DFT results

CaRuSi$_{2}$ [P2$_{1}$/m, no. 11] was studied in r²SCAN, where its phonon-limited electrical resistivity at 300 K in the lowest-resistivity direction equals 22.20 uOhm cm. ScTa$_{4}$C$_{4}$ [I4/m, no. 87] was studied in PBEsol, where its phonon-limited electrical resistivity at 300 K in the lowest-resistivity direction equals 7.74 uOhm cm, its ρ$_{max}$/ρ$_{min}$ over crystal directions equals 2.32, its resistivity due to phonon scattering at 77 K, calculated with Ziman's formula equals 1.37 uOhm cm, its temperature coefficient of the phonon-limited resistivity at 300 K equals 0.442 % per K, its electron mean free time in the Drude model at 300 K equals 24.5 fs and its ħω_p (PBEsol) equals 4.00 eV. ordered Hf$_{0.5}$Zr$_{0.5}$N [R$\bar{3}$m, no. 166] was studied in PBEsol, where its phonon-limited electrical resistivity at 300 K in the lowest-resistivity direction equals 11.90 uOhm cm, its ρ$_{max}$/ρ$_{min}$ over crystal directions equals 1.18, its resistivity due to phonon scattering at 77 K, calculated with Ziman's formula equals 1.27 uOhm cm, its temperature coefficient of the phonon-limited resistivity at 300 K equals 0.428 % per K, its electron mean free time in the Drude model at 300 K equals 5.8 fs and its ħω_p (PBEsol) equals 8.23 eV. Within r²SCAN, ScZr$_{2}$N$_{3}$ [P4/nmm, no. 129] (spin-orbit: if heavy) is found to have a phonon-limited electrical resistivity at 300 K in the lowest-resistivity direction of 15.22 uOhm cm, a ρ$_{max}$/ρ$_{min}$ over crystal directions of 1.55, a phonon-limited resistivity at 77 K from the Ziman formula (r2SCAN, including any spin-orbit correction) of 1.41 uOhm cm, a phonon-limited TCR at 300 K (r2SCAN, including any SOC correction) of 0.439 % per K, a Drude relaxation time at 300 K (r2SCAN, with any spin-orbit correction) of 6.2 fs and an unscreened free-carrier plasma energy (r2SCAN meta-GGA, any SOC correction included) of 6.78 eV.